## intermetallic Pd4Cu2Zn3 in #164
DFT-r2SCAN results
4d-projected electron count per Pd site in the occupied bands: 9.5
occupied Pd 4d band centre relative to EF: -2.98 eV
3d-projected electron count per Cu site in the occupied bands: 9.8
occupied Cu 3d band centre relative to EF: -2.44 eV
3d-projected electron count per Zn site in the occupied bands: 10
occupied Zn 3d band centre relative to EF: -7.34 eV

## La2Sc4Sn3O2 (lanthanum scandium tin oxide) in #139
DFT-r2SCAN results
5s-projected electron count per Sn site in the occupied bands: 1.4
occupied Sn 5s band centre relative to EF: -7.59 eV
5p-projected electron count per Sn site in the occupied bands: 3.2
occupied Sn 5p band centre relative to EF: -2.04 eV
2p-projected electron count per O site in the occupied bands: 5.0
occupied O 2p band centre relative to EF: -5.49 eV

## C4H16CoN11O3 in #15
r2SCAN+rVV10 results
3d-projected electron count per Co site in the occupied bands: 7.4
centroid of the occupied Co 3d PDOS (E_VBM = 0): -1.39 eV
2p-projected electron count per C site in the occupied bands: 2.9
centroid of the occupied C 2p PDOS (E_VBM = 0): -5.83 eV
2p-projected electron count per O site in the occupied bands: 4.5
centroid of the occupied O 2p PDOS (E_VBM = 0): -3.80 eV

## CuP4 (copper phosphide) in #14
DFT-r2SCAN results
3d-projected electron count per Cu site in the occupied bands: 9.6
occupied Cu 3d band centre relative to EF: -3.36 eV
3p-projected electron count per P site in the occupied bands: 3.4
occupied P 3p band centre relative to EF: -4.80 eV